Computed values

sodium tetraselenophosphate in No. 215 by HSEsol → conventional cell volume (8 atoms) 354.4 Å³
zinc silicon nitride in No. 156 by optB88-vdW → unit cell volume 43.21 Å³, number of formula units Z 1
rock-salt TiC in Fm-3m by PBEsol → cell volume 79.21 Å³, number of atoms in the cell 8, volume per atom 9.902 Å³
Po3TeCl4 in No. 8 by rVV10 → unit cell volume 497.8 Å³, number of atoms in the cell 16
CrReS4 in No. 10 by PBE → unit cell volume (6 atoms) 91.69 Å³
V2CrB6 in No. 191 by revTPSS → unit cell volume 68.76 Å³, number of formula units Z 1
Na4Ag2SbBi in No. 38 by r²SCAN → unit-cell volume (16 atoms) 429.4 Å³
BaZn2B2 in No. 139 by PET-OMat-S (machine-learned potential) → cell volume V (Z = 2) 174.0 Å³
ordered Zr1.5Ti0.5V3Ir in No. 160 by BEEF-vdW → unit cell volume (hexagonal axes) 586.9 Å³, number of atoms in the cell 36
Y2FeCoGe4 in No. 38 by r²SCAN → unit cell volume 287.5 Å³, number of formula units Z 2
SrCuGe in P63/mmc by PET-OMat-S (machine-learned potential) → volume of the conventional unit cell (Z = 2) 142.3 Å³, volume per atom 23.72 Å³
orthorhombic diantimony triselenide in No. 62 by HSE06 → cell volume (Z = 4) 589.4 Å³
CoGaAl2 in No. 63 by PBEsol → unit cell volume (Z = 4) 221.5 Å³, volume per atom 13.84 Å³
zinc blende magnesium monosulfide by r2SCAN+rVV10 → volume of the conventional unit cell (8 atoms) 180.1 Å³, volume per atom 22.51 Å³
indium monobismuthide in No. 129 by PBE+D3(BJ) → unit-cell volume (4 atoms) 117.7 Å³
orthorhombic barium metatitanate by rigid-ion Morse (force field) (remark: doubtful) → conventional cell volume (10 atoms) 128.2 Å³, volume per atom 12.82 Å³
VWN2 in No. 44 by PBEsol → unit cell volume 74.60 Å³, number of atoms in the cell 8
D022 TiAl3 in I4/mmm by rVV10 → conventional cell volume 126.8 Å³, number of atoms in the cell 8
K2PtCl6-type rubidium hexachlorotitanate(IV) by PET-MAD-S 1.6 (machine-learned potential) → conventional cell volume 1004 Å³, number of atoms in the cell 36, volume per atom 27.90 Å³
ZrTiF4 in Pm by vdW-DF3-opt2 → cell volume V 76.00 Å³, number of formula units Z 1
NiW2O6 in No. 136 by r²SCAN → cell volume V (Z = 2) 192.2 Å³, volume per atom 10.68 Å³
Ti2AlC MAX phase in No. 194 by LDA → unit-cell volume 106.4 Å³, number of atoms in the cell 8
Ta6VFe in Fmmm by PET-OMat-S (machine-learned potential) → unit cell volume 533.6 Å³, number of atoms in the cell 32
Rb2Cu2TiS4 in No. 132 by PBE → volume of the conventional unit cell 427.5 Å³, number of atoms in the cell 18, volume per atom 23.75 Å³